First-principles data

Compound, Symmetry, System, Functional, Remark, Result
TaW, Fd-3m, isolated Mn solute atom, DFT-r2SCAN, it replaces Ta, ΔH_sol at saturation 0.72 eV; relaxation volume ΔV_rel -6.6 Å³ per solute atom
eta-AuSn₄, Ccce, isolated Nb solute atom, DFT-r2SCAN, it replaces Au, ΔH_sol at saturation 0.86 eV; relaxation volume ΔV_rel -1.4 Å³ per solute atom; magnetic moment m of the solute 0.3 μB